Simulation summary

At the PBEsol level, monoclinic BaTa$_{2}$O$_{6}$ in C2/m shows a bulk modulus of 93 GPa.